Simulation summary

* monoclinic ScNbO4(010) on a rhombohedral AlF3(01-12) substrate: r2SCAN+rVV10 interfacial work of separation 1.12 J m-2, shortest interfacial contact distance 1.89 Å, interface dipole potential -2.63 eV
* Cmcm Pd3S(001) on Fm-3m CoSi2(110): r2SCAN+rVV10 interfacial work of separation 3.04 J m-2, shortest interfacial contact distance 2.34 Å
* cubic InSb(111)A on a rhombohedral RhF3(0001) substrate: r2SCAN+rVV10 interfacial work of separation 2.74 J m-2, shortest interfacial contact distance 2.08 Å, interface dipole potential -2.96 eV
* orthorhombic AlInN2(010) [wurtzite (10-10)] on a rhombohedral Sr3V2O8(0001) substrate: r2SCAN+rVV10 interfacial work of separation 1.19 J m-2, shortest interfacial contact distance 2.21 Å, interface dipole potential 3.24 eV
* tetragonal ZnIn2Se4(100) on an orthorhombic Sr3As4(110) substrate: r2SCAN+rVV10 interfacial work of separation 0.88 J m-2, shortest interfacial contact distance 2.42 Å, interface dipole potential 1.75 eV
* Ni(111)–Sr-terminated SrHfO3(101) interface: r2SCAN+rVV10 (remark: this method failed a lab check: a work of adhesion's change between two substrates) interfacial work of separation 1.45 J m-2, adhesion energy W_ad (capped at twice the metal's surface energy) 1.45 J m-2, equilibrium contact angle 114 °
* cubic MgAu(100) on a cubic Nb3Au(100) substrate: r2SCAN+rVV10 interfacial work of separation 3.20 J m-2, shortest interfacial contact distance 2.75 Å, contact potential difference (CPD) 0.26 eV
* trigonal ZrSe2(0001) on a rhombohedral RbLaS2(0001) substrate: r2SCAN+rVV10 interfacial work of separation 0.28 J m-2, shortest interfacial contact distance 3.33 Å, interface dipole potential 2.94 eV
* rhombohedral IrF3(01-12) on a monoclinic TaON(100) substrate: r2SCAN+rVV10 interfacial work of separation 1.96 J m-2, shortest interfacial contact distance 2.02 Å, interface dipole potential 1.39 eV
* Pm-3m HoRh(100) on Fm-3m CaO(100): r2SCAN+rVV10 (remark: this method failed a lab check: work of separation) interfacial work of separation 2.28 J m-2
* Pnma TiSi(110) on I4/mcm Ta2Si(101), fit 2: r2SCAN+rVV10 interfacial work of separation 3.68 J m-2, shortest interfacial contact distance 2.40 Å, contact potential difference (CPD) 0.308 eV
* Pbcn Mo2C(010) on R3m InGaZnO4(11-20): r2SCAN+rVV10 (remark: this method failed a lab check: work of separation) interfacial work of separation 2.49 J m-2